First-principles data

Na2O4PuY (#10) by r2SCAN shifted to the HSE06 gap → long-wavelength limit of the optical refractive index n∞ 1.92, optical dielectric constant 3.70, RI at 589 nm 1.99, Δn (long-wavelength limit) 0.213, birefringence (λ = 589 nm) 0.283, photon energy hν at the 1 per micron onset of direct absorption 2.71 eV
anhydrous carnotite (KO6UV) by r2SCAN shifted to the HSE06 gap → long-wavelength limit of the optical refractive index n∞ 1.94, optical dielectric constant 3.75, RI at 589 nm 2.00, Δn (long-wavelength limit) 0.063, birefringence (λ = 589 nm) 0.049, Vd 21; vs lab value: refractive index = 2.1 (at 589 nm, greatest principal value)
Ag3BiS3 (#161) by r2SCAN shifted to the HSE06 gap → long-wavelength limit of the optical refractive index n∞ 2.85, optical dielectric constant 8.15, RI at 589 nm 3.25, Δn (long-wavelength limit) 0.062, birefringence (λ = 589 nm) 0.108, photon energy hν at the 1 per micron onset of direct absorption 2.39 eV
I3Nb (#12) by r2SCAN+rVV10 shifted to the HSE06 gap → long-wavelength limit of the optical refractive index n∞ 2.74, optical dielectric constant 7.52, RI at 589 nm 2.86, Δn (long-wavelength limit) 0.537, birefringence (λ = 589 nm) 1.751, photon energy hν at the 1 per micron onset of direct absorption 1.11 eV
pyrochlore F3Fe by r2SCAN+U shifted to the HSE06 gap → long-wavelength limit of the optical refractive index n∞ 1.44, optical dielectric constant 2.08, RI at 589 nm 1.46, Vd 31, photon energy hν at the 1 per micron onset of direct absorption 5.04 eV, computed blueshift of the absorption onset from the bandgap 0.17 eV; vs lab value: F3Fe (rhombohedral, R-3c): refractive index = 1.54 (single crystal, at 525 nm)
F6HgIrRb (#149) by r2SCAN shifted to the HSE06 gap + spin-orbit coupling → long-wavelength limit of the optical refractive index n∞ 1.76, optical dielectric constant 3.08, RI at 589 nm 2.20, Δn (long-wavelength limit) 0.322, birefringence (λ = 589 nm) 0.904, photon energy hν at the 1 per micron onset of direct absorption 1.98 eV
F2H4NO2P (#62) by r2SCAN+rVV10 shifted to the HSE06 gap → long-wavelength limit of the optical refractive index n∞ 1.46, optical dielectric constant 2.14, RI at 589 nm 1.47, Δn (long-wavelength limit) 0.051, birefringence (λ = 589 nm) 0.053, Vd 92
GeO5PaTl (#15) by r2SCAN shifted to the HSE06 gap → long-wavelength limit of the optical refractive index n∞ 1.96, optical dielectric constant 3.86, RI at 589 nm 2.01, Δn (long-wavelength limit) 0.031, birefringence (λ = 589 nm) 0.032, Vd 31
Na4PbS4 (#114) by r2SCAN shifted to the HSE06 gap → long-wavelength limit of the optical refractive index n∞ 2.16, optical dielectric constant 4.67, RI at 589 nm 2.38, Δn (long-wavelength limit) 0.009, birefringence (λ = 589 nm) 0.060, photon energy hν at the 1 per micron onset of direct absorption 2.47 eV
AgCdRbTe2 (#119) by r2SCAN+rVV10 shifted to the HSE06 gap → long-wavelength limit of the optical refractive index n∞ 2.60, optical dielectric constant 6.76, RI at 589 nm 2.94, Δn (long-wavelength limit) 0.082, birefringence (λ = 589 nm) 0.175, photon energy hν at the 1 per micron onset of direct absorption 1.89 eV
MgZnSe2 (P-4m2) by r2SCAN+rVV10 shifted to the HSE06 gap → long-wavelength limit of the optical refractive index n∞ 2.27, optical dielectric constant 5.15, RI at 589 nm 2.39, Δn (long-wavelength limit) 0.012, birefringence (λ = 589 nm) 0.016, Vd 14
tetragonal CsO4Re (#141) by r2SCAN shifted to the HSE06 gap → long-wavelength limit of the optical refractive index n∞ 1.76, optical dielectric constant 3.10, RI at 589 nm 1.79, Δn (long-wavelength limit) 0.008, birefringence (λ = 589 nm) 0.009, Vd 34